Simulation summary

When NaSmTe2 in R-3m is calculated with PBEsol+SOC (remark: other calculations of this phase find no net moment), the net moment per formula unit is 5.09 μB.
When ScHfCoSi2 in C2/m is calculated with r2SCAN meta-GGA, the net moment per formula unit is 0.54 μB.
We ran r2SCAN meta-GGA on Be3SiB2 in I-42d and found that its net moment per formula unit is 0.00 μB.
We ran r2SCAN+rVV10 on SnCSb in P-3m1 and found that its net moment per formula unit is 0.00 μB.
When MoCo4Al3 in P4/mmm is calculated with r2SCAN meta-GGA (remark: another spin order may be lower), the net moment per formula unit is 3.13 μB.
When La3Th2Ge3 in P6_3/mcm is calculated with r2SCAN meta-GGA, the net moment per formula unit is 2.49 μB.
When USbBi in P4/nmm is calculated with r2SCAN meta-GGA (remark: doubtful: the cells may be in different spin or electronic states, so their differences needn't come from the stated change; other calculations of this phase find no net moment), the net moment per formula unit is 2.11 μB.
When Ca2In in Pnma is calculated with r2SCAN meta-GGA, the net moment per formula unit is 0.00 μB.
When Na2ZrS3 in C2/m is calculated with r2SCAN+D3, the net moment per formula unit is 0.00 μB.
When LiBa2Cu in P6_3/mmc is calculated with vdW-DF-cx, the net moment per formula unit is 0.00 μB.
When Gd5As2O10I in C2/m is calculated with r2SCAN meta-GGA, the net moment per formula unit is 0.00 μB.
We ran r2SCAN meta-GGA on Y3Ag2Al7 in R-3m and found that its net moment per formula unit is 0.00 μB.
When AgHg2AlTe4 in I-42m is calculated with HSEsol, the net moment per formula unit is 0.00 μB.
We ran r2SCAN+U on NiMnIn2O6 in P21/c and found that its net moment per formula unit is 5.0 μB.
We ran r2SCAN+rVV10 on BiInWSe5 in C2/m and found that its net moment per formula unit is 0.00 μB.
We ran r2SCAN meta-GGA on Pt2Au2IrO5 in P2/m (remark: the magnetic order is undecided) and found that its net moment per formula unit is 0.35 μB.
When Cs2LiVO4 in Cmc2_1 is calculated with r2SCAN+rVV10, the net moment per formula unit is 0.00 μB.
When CsBa2LaGe4 in Pmmn is calculated with r2SCAN meta-GGA (remark: the magnetic order is undecided), the net moment per formula unit is 0.8 μB.
When V8Cr2O15F5 in Amm2 is calculated with PBE+U (remark: another spin order may be lower), the net moment per formula unit is 17.01 μB.
We ran r2SCAN meta-GGA on DyIrGe in Pnma (remark: 4f moments left out) and found that its net moment per formula unit is 0.00 μB.
We ran r2SCAN meta-GGA on La3PbC in Pm-3m and found that its net moment per formula unit is 0.00 μB.
We ran r2SCAN+rVV10 on Cd5Te4S in Imm2 and found that its net moment per formula unit is 0.00 μB.
When LuSc2Te3 in P6_3/mmc is calculated with r2SCAN meta-GGA, the net moment per formula unit is 0.00 μB.
When HfTiNbVO8 in Pm is calculated with DFT (PBEsol) (remark: another spin order may be lower), the net moment per formula unit is 1.99 μB.